Calculated properties

- 2H delafossite copper gallium oxide (CuGaO2): PET-OMAD-S (machine-learned potential) lowest zone-center optical phonon frequency (negative if imaginary) 45.05 cm-1, average linear thermal expansion coefficient at 300 K 7.146 ×10⁻⁶ K⁻¹, linear thermal expansion coefficient perpendicular to the c axis at 300 K 11.15 ×10⁻⁶ K⁻¹, linear thermal expansion coefficient parallel to the c axis at 300 K -0.860 ×10⁻⁶ K⁻¹, heat-capacity-weighted average of the mode Grüneisen parameters at 300 K 1.108, heat capacity C_p at 300 K 78.64 J/(mol K)
- zirconium(IV) nitride (Zr3N4) (C2/m): DFT (r2SCAN) lowest zone-center optical phonon frequency (negative if imaginary) 107.7 cm-1, average linear thermal expansion coefficient at 300 K 6.694 ×10⁻⁶ K⁻¹, heat-capacity-weighted average of the mode Grüneisen parameters at 300 K 1.685, heat capacity C_p at 300 K 133.21 J/(mol K), entropy (298.15 K) 127.26 J/(mol K)
- InBiSe2 (R3m): PET-OMAD-S (machine-learned potential) lowest zone-center optical phonon frequency (negative if imaginary) 49.67 cm-1, average linear thermal expansion coefficient at 300 K 19.92 ×10⁻⁶ K⁻¹, heat-capacity-weighted average of the mode Grüneisen parameters at 300 K 1.479, heat capacity C_p at 300 K 100.80 J/(mol K), entropy (298.15 K) 202.08 J/(mol K)
- GaAl5P3Sb3 (Pmm2): DFT (PBEsol) lowest zone-center optical phonon frequency (negative if imaginary) 46.73 cm-1, average linear thermal expansion coefficient at 300 K 3.219 ×10⁻⁶ K⁻¹, heat-capacity-weighted average of the mode Grüneisen parameters at 300 K 0.429, heat capacity C_p at 300 K 264.8 J/(mol K), entropy (298.15 K) 344.9 J/(mol K)